Computed values

Compound; Symmetry; Theory; Result
YZnSn2; P4/mmm; DFT-r2SCAN; "Y 4d projected DOS at the Fermi level (states/eV per Y atom) 0.59; Zn 3d projected DOS at the Fermi level (states/eV per Zn atom) 0.007; Sn 5s projected DOS at the Fermi level (states/eV per Sn atom) 0.076; Sn 5p projected DOS at the Fermi level (states/eV per Sn atom) 0.39"
Ti4Nb4Mo3; C2/m; DFT-r2SCAN; "Ti 3d projected DOS at the Fermi level (states/eV per Ti atom) 1.34; Nb 4d projected DOS at the Fermi level (states/eV per Nb atom) 0.94; Mo 4d projected DOS at the Fermi level (states/eV per Mo atom) 0.60"
rhombohedral AgHg₆F₁₂; R3̄; DFT-r2SCAN; "Ag 4d projected DOS at the Fermi level (states/eV per Ag atom) 0.013; Hg 5d projected DOS at the Fermi level (states/eV per Hg atom) 0.001; F 2p projected DOS at the Fermi level (states/eV per F atom) 0.025"
tetragonal NbPd₁₄Zn; P4/mmm; DFT-r2SCAN; "Nb 4d projected DOS at the Fermi level (states/eV per Nb atom) 0.72; Pd 4d projected DOS at the Fermi level (states/eV per Pd atom) 0.80; Zn 3d projected DOS at the Fermi level (states/eV per Zn atom) 0.011"
tetragonal Sc₅NiPt₄; P4/mmm; DFT-r2SCAN; "Sc 3d projected DOS at the Fermi level (states/eV per Sc atom) 0.51; Ni 3d projected DOS at the Fermi level (states/eV per Ni atom) 0.53; Pt 5d projected DOS at the Fermi level (states/eV per Pt atom) 0.23"
L21 TbAu₂In; -; DFT-r2SCAN; "Tb 5d projected DOS at the Fermi level (states/eV per Tb atom) 0.65; Au 5d projected DOS at the Fermi level (states/eV per Au atom) 0.083; In 5s projected DOS at the Fermi level (states/eV per In atom) 0.033; In 5p projected DOS at the Fermi level (states/eV per In atom) 0.45"
NiAuGa; Cmcm; DFT-r2SCAN; "Ni 3d projected DOS at the Fermi level (states/eV per Ni atom) 0.54; Au 5d projected DOS at the Fermi level (states/eV per Au atom) 0.096; Ga 4s projected DOS at the Fermi level (states/eV per Ga atom) 0.084; Ga 4p projected DOS at the Fermi level (states/eV per Ga atom) 0.29"
tetragonal Ta₄CoNi; I422; DFT-r2SCAN; "Ta 5d projected DOS at the Fermi level (states/eV per Ta atom) 0.93; Co 3d projected DOS at the Fermi level (states/eV per Co atom) 0.60; Ni 3d projected DOS at the Fermi level (states/eV per Ni atom) 0.35"
monoclinic Zr₂IrP; P2₁/m; DFT-r2SCAN; "Zr 4d projected DOS at the Fermi level (states/eV per Zr atom) 0.80; Ir 5d projected DOS at the Fermi level (states/eV per Ir atom) 0.33; P 3p projected DOS at the Fermi level (states/eV per P atom) 0.14"
monoclinic La₈CoIrAu₂; P2/m; DFT-r2SCAN; "La 5d projected DOS at the Fermi level (states/eV per La atom) 1.22; La 4f projected DOS at the Fermi level (states/eV per La atom) 0.12; Co 3d projected DOS at the Fermi level (states/eV per Co atom) 0.30; Ir 5d projected DOS at the Fermi level (states/eV per Ir atom) 0.14; Au 5d projected DOS at the Fermi level (states/eV per Au atom) 0.069"
TaNi2B2; I4/mmm; DFT-r2SCAN; "Ta 5d projected DOS at the Fermi level (states/eV per Ta atom) 0.56; Ni 3d projected DOS at the Fermi level (states/eV per Ni atom) 0.54; B 2p projected DOS at the Fermi level (states/eV per B atom) 0.16"
monoclinic Mg₃PtGa; P2₁/c; DFT-r2SCAN; "Pt 5d projected DOS at the Fermi level (states/eV per Pt atom) 0.13; Ga 4s projected DOS at the Fermi level (states/eV per Ga atom) 0.060; Ga 4p projected DOS at the Fermi level (states/eV per Ga atom) 0.61"